At the r2SCAN+rVV10 level, K2PS5 [P-1] shows an elastic shear modulus of 9.0 GPa, a Young's modulus of elasticity of 23.2 GPa, a Poisson's ratio of 0.29, a density ρ of 2.13 g/cm^3, a bulk modulus of elasticity of 17.7 GPa and a universal elastic anisotropy index of 1.4.
At the r2SCAN meta-GGA level, the titanium nitride Ti<sub>3</sub>N [P6<sub>3</sub>22, hexagonal] shows an elastic shear modulus of 77 GPa and a Young's modulus of elasticity of 201 GPa.
At the r2SCAN+rVV10 level, the potassium thallium sulfide KTlS<sub>3</sub> [Cmc2<sub>1</sub>, orthorhombic] shows an elastic shear modulus of 10.7 GPa and a Young's modulus of elasticity of 27.8 GPa.
According to r2SCAN meta-GGA, Bi6TeO12 [R-3] has an elastic shear modulus of 25.8 GPa, a Young's modulus of elasticity of 68.9 GPa, a Poisson's ratio of 0.34, a density ρ of 8.79 g/cm^3, a bulk modulus of elasticity of 66.9 GPa and a universal elastic anisotropy index of 3.9.